DFT results

Li2Na4GeSbS2 (space group P1, No. 1) by vdW-DF3-opt2 => conventional cell volume 462.2 Å³, number of atoms in the cell 20, volume per atom 23.11 Å³
Ir5WV4 (space group P4/mmm, No. 123) by DFT-r2SCAN => conventional cell volume (10 atoms) 139.6 Å³
AlGa3N3P (space group P3m1, No. 156) by DFT (LDA) => conventional cell volume 101.8 Å³, number of atoms in the cell 8, volume per atom 12.72 Å³
YCa4N3 (space group R-3m, No. 166) by DFT-r2SCAN => conventional cell volume (hexagonal axes, 24 atoms) 512.9 Å³
Sn2CuAg (space group P4/mmm, No. 123) by PET-MAD-S 1.6 (machine-learned potential) => conventional cell volume (Z = 1) 80.14 Å³
BaNb2V2O11 (space group R-3m) by DFT-r2SCAN => conventional cell volume (hexagonal axes, 48 atoms) 755.5 Å³
ZrRb2Cl2Br4 (space group C2/m, No. 12) by DFT-PBEsol => conventional cell volume 568.2 Å³, number of atoms in the cell 18
OsRuRe (space group Cmcm, No. 63) by DFT-r2SCAN => conventional cell volume (48 atoms) 673.9 Å³
FeNi2S3 (space group C222_1, No. 20) by DFT-r2SCAN => conventional cell volume (Z = 4) 348.7 Å³, volume per atom 14.53 Å³
SnPb2SSe2 (space group P-3m1, No. 164) by HISS => conventional cell volume (6 atoms) 165.1 Å³
NaAu2AlF6 (space group R-3) by MS-B86bl => conventional cell volume (hexagonal axes, Z = 3) 419.1 Å³
KCaPuCl6 (space group P-31c) by r2SCAN+U => conventional cell volume 586.8 Å³, number of formula units Z 2, volume per atom 32.60 Å³